Within r2SCAN meta-GGA, a trigonal PdPt$_{3}$Cu$_{2}$(10$\bar{1}$0) slab [P$\bar{3}$m1] (PtCu termination above PdPt) is found to have an E$_{vac}$ − E$_{F}$ of 5.2 eV.
Within HSE06 hybrid DFT, orthorhombic Rb$_{2}$HfS$_{4}$ [Pbca] is found to have a calculated smallest direct band-gap energy E$_{g}$,dir of 3.11 eV, a calculated E$_{g}$ (with SOC) of 3.05 eV and a calculated smallest same-k valence-to-conduction gap with SOC of 3.11 eV.
Within r2SCAN meta-GGA, the $\mathrm{In_{Ga}}$-$\mathrm{V_{O}}$ associate in beta-Ga$_{2}$O$_{3}$ [C2/m] is found to have a metastable (+/2+) charge transition level above the VBM of 2.04 eV and a metastable (0/+) charge transition level above the VBM of 1.27 eV.
The $\mathrm{Te_{i}}$[0] defect in orthorhombic ordered Hg$_{0.25}$Zn$_{0.75}$Te [Pmm2] (pure-element reservoirs, 32-atom supercell) was studied in PET-MAD-S 1.6 (machine-learned potential), where its ΔE$_{f}$ equals 2.4 eV.